Calculated properties

TeSe (space group C2) by PBEsol+D3(BJ) (remark: doubtful: it relaxed to a cell whose proportions differ from the given one's by over 8%) -> volume of the unit cell (12 atoms) 313.7 Å³
BaPd3Si (space group Imma) by r²SCAN+rVV10 -> volume of the unit cell 413.0 Å³, number of formula units Z 4